Computed values

Ba2HfOS3 [No. 71] by r2SCAN => phonon entropy Sph(50 K) 31.5 J/(mol K), phonon entropy Sph(100 K) 87.5 J/(mol K), phonon entropy Sph(200 K) 176.4 J/(mol K), phonon entropy Sph(298 K) 238.0 J/(mol K), phonon entropy Sph(600 K) 354.9 J/(mol K), phonon entropy Sph(1000 K) 442.4 J/(mol K)
PtNi5 [No. 65], on the lattice of CoNi5 by PBEsol+DMFT => electronic specific heat coefficient 66.54 mJ/(mol K²)
MnPt5 [C2/m] by r2SCAN => energy above the convex hull 42 meV atom⁻¹, cohesive energy Ec 5.59 eV per atom, electronic DOS g(EF) 1.05 per eV per atom, band-structure Sommerfeld coefficient γ_band 14.88 mJ/(mol K²), density 18.84 g/cm3, formation energy E_f calculated with spin–orbit coupling (SOC) -0.300 eV per atom
Ca2CoC4 [No. 72] by r2SCAN => energy above the convex hull 99 meV atom⁻¹, cohesive energy Ec 5.72 eV per atom, electronic DOS g(EF) 0.10 per eV per atom, band-structure Sommerfeld coefficient γ_band 1.61 mJ/(mol K²), density 3.20 g/cm3
NiPd14Pt [No. 38] by r2SCAN => energy above the convex hull 25 meV atom⁻¹, cohesive energy Ec 4.23 eV per atom, electronic DOS g(EF) 1.16 per eV per atom, band-structure Sommerfeld coefficient γ_band 43.8 mJ/(mol K²), density 12.21 g/cm3, formation energy E_f calculated with spin–orbit coupling (SOC) 0.007 eV per atom
Pt3AgZn4 [No. 47] by r2SCAN => energy above the convex hull 47 meV atom⁻¹, cohesive energy Ec 3.69 eV per atom, electronic DOS g(EF) 0.25 per eV per atom, band-structure Sommerfeld coefficient γ_band 4.80 mJ/(mol K²), density 13.68 g/cm3, formation energy E_f calculated with spin–orbit coupling (SOC) -0.436 eV per atom
Nb2W3C2N3 [No. 156] by PBEsol+DMFT => electronic specific heat coefficient 5.18 mJ/(mol K²)
NbMoCo [Fddd] by r2SCAN => energy above the convex hull 132 meV atom⁻¹, cohesive energy Ec 5.56 eV per atom, electronic DOS g(EF) 1.11 per eV per atom, band-structure Sommerfeld coefficient γ_band 7.83 mJ/(mol K²), density 9.39 g/cm3
rutile NbO2 by r2SCAN => energy above the convex hull 51 meV atom⁻¹, cohesive energy Ec 6.78 eV per atom, electronic DOS g(EF) 0.48 per eV per atom, band-structure Sommerfeld coefficient γ_band 3.39 mJ/(mol K²), density 5.87 g/cm3; vs experiment: density 5.9 g/cm³ (rutile type); NbO2 (tetragonal, I41/a): cohesive energy 6.9272 eV per atom (0 K)
HfZrFeIr [No. 216] by r2SCAN => energy above the convex hull 55 meV atom⁻¹, cohesive energy Ec 6.56 eV per atom, electronic DOS g(EF) 0.39 per eV per atom, band-structure Sommerfeld coefficient γ_band 3.68 mJ/(mol K²), density 12.67 g/cm3, formation energy E_f calculated with spin–orbit coupling (SOC) -0.603 eV per atom
Ba2LaAu2Zn [P4/mmm] by a learned potential, harmonic, at constant volume, without any electrons' part, on a structure that the potential relaxed and DFT didn't => constant-volume heat capacity CV at 298 K (MLIP, harmonic approximation) 148.2 J/(mol K)
YRh2PtB [No. 123] by r2SCAN => phonon entropy Sph(50 K) 17.5 J/(mol K), phonon entropy Sph(100 K) 57.0 J/(mol K), phonon entropy Sph(200 K) 118.5 J/(mol K), phonon entropy Sph(298 K) 160.5 J/(mol K), phonon entropy Sph(600 K) 241.5 J/(mol K), phonon entropy Sph(1000 K) 304.0 J/(mol K)
TlNi2S2 [I4/mmm] by r2SCAN => phonon entropy Sph(50 K) 40.0 J/(mol K), phonon entropy Sph(100 K) 83.5 J/(mol K), phonon entropy Sph(200 K) 149.5 J/(mol K), phonon entropy Sph(298 K) 195.0 J/(mol K), phonon entropy Sph(600 K) 279.0 J/(mol K), phonon entropy Sph(1000 K) 342.0 J/(mol K)
Fe5Ir [No. 123] by r2SCAN => energy above the convex hull 22 meV atom⁻¹, cohesive energy Ec 5.17 eV per atom, electronic DOS g(EF) 0.46 per eV per atom, band-structure Sommerfeld coefficient γ_band 6.48 mJ/(mol K²), density 10.56 g/cm3, formation energy E_f calculated with spin–orbit coupling (SOC) -0.098 eV per atom
Ca2ZnSb2 [Ibam] by r2SCAN+rVV10 => energy above the convex hull 13 meV atom⁻¹, cohesive energy Ec 3.28 eV per atom, electronic DOS g(EF) 0.04 per eV per atom, band-structure Sommerfeld coefficient γ_band 0.50 mJ/(mol K²), density 4.63 g/cm3, formation energy E_f calculated with spin–orbit coupling (SOC) -0.943 eV per atom
NbMnB3 [No. 63] by r2SCAN => energy above the convex hull 3 meV atom⁻¹, cohesive energy Ec 6.29 eV per atom, electronic DOS g(EF) 0.27 per eV per atom, band-structure Sommerfeld coefficient γ_band 3.20 mJ/(mol K²), density 6.67 g/cm3
Pd4Ag3Bi2 [No. 164] by r2SCAN => energy above the convex hull 47 meV atom⁻¹, cohesive energy Ec 3.43 eV per atom, electronic DOS g(EF) 0.34 per eV per atom, band-structure Sommerfeld coefficient γ_band 7.11 mJ/(mol K²), density 11.88 g/cm3, formation energy E_f calculated with spin–orbit coupling (SOC) -0.094 eV per atom
MgSc2Fe [P4/mmm] by PBEsol+DMFT => electronic specific heat coefficient 5.048 mJ/(mol K²)
inverse Heusler Fe2RhSi by r2SCAN => energy above the convex hull 59 meV atom⁻¹, cohesive energy Ec 5.27 eV per atom, electronic DOS g(EF) 0.37 per eV per atom, band-structure Sommerfeld coefficient γ_band 3.52 mJ/(mol K²), density 8.39 g/cm3
PaOsSn [No. 189] by r2SCAN => energy above the convex hull 0.0 meV atom⁻¹, cohesive energy Ec 6.37 eV per atom, electronic DOS g(EF) 0.37 per eV per atom, band-structure Sommerfeld coefficient γ_band 2.58 mJ/(mol K²), density 14.14 g/cm3, formation energy E_f calculated with spin–orbit coupling (SOC) -0.480 eV per atom
Ta4AlP [P4/mcc] by r2SCAN => energy above the convex hull 71 meV atom⁻¹, cohesive energy Ec 6.96 eV per atom, electronic DOS g(EF) 0.46 per eV per atom, band-structure Sommerfeld coefficient γ_band 6.54 mJ/(mol K²), density 13.32 g/cm3, formation energy E_f calculated with spin–orbit coupling (SOC) -0.506 eV per atom
Na4PaO5 [I4/m] by r2SCAN => energy above the convex hull 40 meV atom⁻¹, cohesive energy Ec 4.87 eV per atom, electronic DOS g(EF) 0.51 per eV per atom, band-structure Sommerfeld coefficient γ_band 12.0 mJ/(mol K²), density 5.05 g/cm3, formation energy E_f calculated with spin–orbit coupling (SOC) -2.422 eV per atom
MnAlSi [P4/nmm] by PBEsol+DMFT => electronic specific heat coefficient 39.24 mJ/(mol K²)
PbO2 [No. 141] by r2SCAN => phonon entropy Sph(50 K) 9.3 J/(mol K), phonon entropy Sph(100 K) 26.1 J/(mol K), phonon entropy Sph(200 K) 54.9 J/(mol K), phonon entropy Sph(298 K) 77.4 J/(mol K), phonon entropy Sph(600 K) 124.2 J/(mol K), phonon entropy Sph(1000 K) 160.8 J/(mol K); vs experiment: PbO2 (tetragonal, P42/mnm): standard entropy 68.6 J/(mol K) (298 K)